Calculated properties

With r2SCAN+rVV10, we obtain for As31Ge22Te47 glass (remark: a learned potential made the glass) a phonon entropy at 300 K of 5.30 k_B per atom and a zero-point vibrational energy of 23.0 meV per atom.
Calculations on amorphous As37Ag5S58 with r2SCAN+rVV10 (remark: a learned potential made the glass) yield a phonon entropy at 300 K of 4.16 k_B per atom and a zero-point vibrational energy of 36.1 meV per atom.
Calculations on amorphous Fe73B14Si13 with DFT (r2SCAN) (remark: a learned potential made the glass) yield a phonon entropy at 300 K of 2.96 k_B per atom and a zero-point vibrational energy of 49.1 meV per atom.
Calculations on amorphous Si91H9 at 2.364 g/cm³ with r2SCAN+rVV10 (remark: a learned potential made the glass) yield a phonon entropy at 300 K of 2.33 k_B per atom and a zero-point vibrational energy of 72.5 meV per atom.